DFT results

V3Se4 (C2/m), dilute Cr solute
functional: r²SCAN
remark: it replaces V
E_sol at the solubility limit: 0.15 eV
solute misfit volume: 1.8 Å³ per solute atom
solute magnetic moment: 2.8 μ_B

germanium oxide (Ama2)
functional: HSE06
remark: doubtful: two programs disagree under PBEsol
nearest-neighbor distance averaged over all atoms: 1.738 Å
mean nearest-neighbour (NN) distance of germanium for a coordination number of 4: 1.739 Å

MoTaAs3 (C2/m)
functional: MACE-MPA-0 (machine-learned potential)
bulk modulus B: 130 GPa

Ti5Pt3 (P-4m2)
functional: HSE06
calculated E_gap: 0.00 eV